DFT results

## Zn₃LiKO₄ [Cm, no. 8], under biaxial strain of +0.5% in the (001) plane
DFT-LDA results
harmonic mean of the directional hole effective masses: 1.060 m_0

## Ba₂LiNaH₆ [Fm3̄m, no. 225]
r²SCAN results
energy spacing of the two uppermost valence bands: 1.12 eV

## Rb₃KBr₄F₄ [Amm2, no. 38]
r²SCAN results
harmonic mean of the directional hole effective masses: 2.055 m_0
highest zone-center phonon frequency of the computed cell: 291.6 cm⁻¹

## La5Pd2Pt5 [C2/m]
r²SCAN results
zz component of the Pd electric-field-gradient tensor in its principal axis system: 11.0 ×10²¹ V/m²
EFG asymmetry parameter η at the Pd site: 0.38
magnitude of e²qQ/h at the Pd site: 176 MHz
highest-frequency Pd NQR line: 51.4 MHz

## K₂Ga₂O₇B₂ [P321, no. 150]
r²SCAN results
effective mass of holes in the a–b plane: 4.4 m_0
c-axis hole mass mh,c: 13 m_0

## Li2AuTaTe4 [C2/m]
r²SCAN results
compression modulus: 35 GPa

## AsTeSe₃ [P2₁/m, no. 11]
r2SCAN+rVV10 results
D(EF) with spin-orbit interaction: 0.21 per eV per atom

## GaAgY [C2/m, no. 12]
r²SCAN results
volume: 21.0 Å^3/atom

## AuKPSeS₂ [C2/m, no. 12]
r2SCAN+rVV10 results
b-axis hole mass mh,b: 0.57 m_0
hole mass 9° off the bc-plane normal: 1.0 m_0
mh* (9° from c): 1.6 m_0

## Rh2PtSn2 [Cmc21]
r²SCAN results
absorptive part of the interband relative permittivity at 3 eV: 13
absorptive part of the interband relative permittivity at 5 eV: 9.9

## AlIn₂ScN₄ [R3m, no. 160], under biaxial strain of -1% in the (0001) plane
r²SCAN results
volume: 11.1 Å^3/atom

## V₆Fe₄Mg₃O₂₄ [P1̄, no. 2]
r2SCAN+U results
energy offset ΔE to the next same-spin valence band: 0.03 eV